GaSe, sheet, two layers, parallel, Se over a hollow by revPBE+D3(BJ) -> computed lowest direct band-gap energy E_dir 1.633 eV
Al₂PSb [P3m1, No. 156] by DFT-PBE -> computed lowest direct band-gap energy E_dir 0.251 eV